Task: estimate the r2SCAN result for Mg3Y2Co2 [#65].
Answer: density of states N(E) averaged over approximately EF ± 0.2 eV 0.662 states/eV per atom

Q: What does r²SCAN + SOC give for Cr2Rh3Ir3 [#47]?
A: The magnetocrystalline anisotropy constant is 1.54 MJ/m³, the magnetocrystalline anisotropy (MCA) is 0.53 meV per magnetic atom, the μ₀H_a is 13 T, the κ (magnetic hardness) is 4.57, the theoretical (BH)_max is 19 kJ/m³ and the magnetic polarization J (spin only) is 0.31 T.

Task: estimate the r²SCANh result for InGaBr3 [#7].
Answer: formation enthalpy -0.83 eV per atom

Q: What does r²SCAN+rVV10 give for Ba3Te2Se [P-3m1] (at 300 K)?
A: The frequency at which the normalised accumulated lattice thermal conductivity reaches 50% is 50 1/cm and the frequency at which the normalised accumulated lattice thermal conductivity reaches 90% is 85 1/cm.

Q: What does r2SCAN give for Zr5Sn3Ge [#193]?
A: The average Bader volume per Zr atom is 16.7 Å3, the average Bader volume per Sn atom is 29.3 Å3 and the average Bader volume per Ge atom is 21.9 Å3.

Q: What does r2SCAN give for Ti2Pd6Pt [#12]?
A: The DOS at EF is 0.73 per eV per atom.

Q: What does r2SCAN give for rutile titanium(IV) oxide?
A: The electron effective mass m* is 0.88 m₀.
In the lab, TiO2 (anatase, I41/amd) shows an electron mass of 1 m_e (smallest effective mass, slightly oxygen-deficient).

Q: What does r²SCAN+rVV10 with HSE06 band edges give for a Si-on-Al substitution (SiAl) in InAl3Sb4 [#215] (in the growth environment that most promotes this defect) (remark: further charges may be stable)?
A: The E_form at the VBM (q = +1) is 0.14 eV, the E_form at the VBM (q = -1) is 2.98 eV and the E_form at the VBM (q = -2) is 5.09 eV.